Calculated properties

[r²SCAN+rVV10] C₄H₁₄B₅NO₁₁ (space group P-1): energy above the hull (EAH) = 78 meV/atom, E_coh per atom = 5.03 eV per atom, ρ_calc = 1.66 g/cc
[r²SCAN] SnNb₂F₁₁ (space group Ibam): magnitude of the spin contribution to the niobium magnetic moment in the presence of SOC = 0.24 Bohr magnetons, total m_s (with SOC) = 1.00 μB per formula unit
[r²SCAN with HSE06's shift] Ge₂₃Si₃₈Se₃₉ glass (at.%) (remark: a learned potential made the glass): real part of the refractive index at 1550 nm = 3.055
[r²SCAN+rVV10] trigonal antimony triiodide: elastic constant C11 = 28.3 GPa, elastic constant C12 = 8.4 GPa, elastic constant C13 = 6.3 GPa, elastic constant C33 = 20.8 GPa, elastic constant C44 = 6.2 GPa, elastic constant C14 = -0.2 GPa
[PET-OMat-S (machine-learned potential)] Ga₅N₂PAs₂ (space group Cm): volume = 17.7 Å3/atom
[HSE06 + SOC] Sr₂MgWO₆ (strontium magnesium tungstate) (space group Fm-3m), n-type carriers: S at carrier concentration 1e+18 cm⁻³ and T = 300 K = -714 uV/K, S at carrier concentration 1e+19 cm⁻³ and T = 300 K = -516 uV/K, S at carrier concentration 1e+20 cm⁻³ and T = 300 K = -318 uV/K, S at carrier concentration 1e+21 cm⁻³ and T = 300 K = -129 uV/K
[r²SCAN] Rb3KNa2Li2Te4 (space group Fmm2): E_f = -1.22 eV per atom
[r²SCAN+rVV10 with HSE06 band edges] cubic HfN(100)/cubic SrO(100) interface (remark: this method failed a lab check: a barrier's change between two metals on one substrate): E_c − E_F at the interface = -0.125 eV, E_F − E_v at the interface = 4.90 eV
[HSE06] TcBr₃ (technetium tribromide) (space group Pmmn): calculated band gap E_g = 1.51 eV
[r²SCAN] Co₂Ir (space group Immm): D(E_F) with spin-orbit interaction = 0.81 per eV per atom, spin-orbit-corrected cohesive energy E_coh = 5.16 eV per atom
[LDA] Ba₃Gd₂P₄S₁₆ (space group Pbcn): E_f = -1.25 eV per atom
[r²SCAN+D3(BJ)-ATM] VWS₃Se (space group P3m1), at 6 GPa: volume = 16.8 Å3/atom